AlBP2 [#26]; PET-OMat-S (machine-learned potential); unit-cell volume 128.2 Å³; number of atoms in the cell 8; volume per atom 16.03 Å³